First-principles data

Within r2SCAN meta-GGA, tetragonal Cu3Se2 (P-421m) is found to have a Drude plasma energy ħΩ_p of 2.17 eV, a root mean square (RMS) electron velocity on the Fermi surface of 2.04 ×10⁵ m/s, a bulk resistivity × electron mean free path of 23.3 ×10⁻¹⁶ Ω m², a lowest plasma frequency ω_p of 2.14 eV, a largest principal value of ω_p of 2.19 eV and a ρ × λ (best axis) of 22.0 ×10⁻¹⁶ Ω m².